ZnO (R3m) / DFT (r2SCAN) / number of electrons in occupied 3d states per Zn atom: 9.9 / DOS-weighted average of E − E_VBM over occupied Zn 3d states: -4.63 eV / number of electrons in occupied 2p states per O atom: 5.4 / DOS-weighted average of E − E_VBM over occupied O 2p states: -3.14 eV
PrPt (Cmcm) / DFT (r2SCAN) / plasma frequency: 5.22 eV / r.m.s. Fermi speed: 6.38 ×10⁵ m/s / product of electrical resistivity ρ and carrier mean free path λ: 11.9 ×10⁻¹⁶ Ω m² / ω_p,min: 4.10 eV / maximum Drude plasma frequency: 6.02 eV / ρ_0λ along the best axis: 9.06 ×10⁻¹⁶ Ω m²